{"compound": "AgW7", "space_group": "C2/m", "method": "DFT-HSE06", "density of states within about 0.2 eV of the Fermi energy [states/eV per atom]": 0.335}
{"compound": "Sn2Cu3Ni6Sb(10-10)", "space_group": "P-3m1", "system": "7.2 Å thick", "method": "optPBE-vdW", "remark": "doubtful", "density of states within about 0.2 eV of the Fermi energy [states/eV per atom]": 0.708}
{"compound": "CrCo3", "space_group": "Pmmn", "system": "on the lattice of CrRu3", "method": "DFT-PBEsol", "remark": "doubtful", "density of states within about 0.2 eV of the Fermi energy [states/eV per atom]": 1.129, "electron spin polarization in an energy window around EF [%]": -44.44, "shear modulus (VRH average) [GPa]": 68.40, "Young's modulus (Voigt–Reuss–Hill average) [GPa]": 126.0, "maximum local spin moment [μB]": 2.544, "νH": -0.079}
{"compound": "ZnLaSi", "space_group": "I4_1md", "method": "OFR2", "density of states within about 0.2 eV of the Fermi energy [states/eV per atom]": 0.694}
{"compound": "Sc4Sb2GeP", "space_group": "P-3m1", "method": "DFT (LDA)", "density of states within about 0.2 eV of the Fermi energy [states/eV per atom]": 0.365}
{"compound": "Sn2Al3ZnCa3(10-10)", "space_group": "P-62m", "system": "6.3 Å thick", "method": "DFT (LDA)", "density of states within about 0.2 eV of the Fermi energy [states/eV per atom]": 0.681}
{"compound": "Mg4Pd2GaAl", "space_group": "P-6m2", "method": "r2SCAN+SOC", "density of states within about 0.2 eV of the Fermi energy [states/eV per atom]": 0.302}
{"compound": "Zn2Ni3Y", "space_group": "Cmmm", "method": "r2SCAN-L", "density of states within about 0.2 eV of the Fermi energy [states/eV per atom]": 0.663}
{"compound": "AlInBa", "space_group": "I4/mmm", "method": "WC", "density of states within about 0.2 eV of the Fermi energy [states/eV per atom]": 0.590}
{"compound": "D019 InNi3", "method": "r2SCAN+rVV10", "density of states within about 0.2 eV of the Fermi energy [states/eV per atom]": 0.845, "electron spin polarization in an energy window around EF [%]": -60.08, "maximum local spin moment [μB]": 0.325}
{"compound": "ZnIr3W2", "space_group": "P4/mmm", "method": "MVS", "density of states within about 0.2 eV of the Fermi energy [states/eV per atom]": 0.402}
{"compound": "Cu2Mg2La", "space_group": "I4/mmm", "method": "optB88-vdW", "density of states within about 0.2 eV of the Fermi energy [states/eV per atom]": 0.660}